Calculated properties

At the r2SCAN level, CaPt2AuB [P4mm] shows an electrical resistivity of a square nanowire 8 nm wide at 300 K (r2SCAN) of 30.2 μΩ-cm.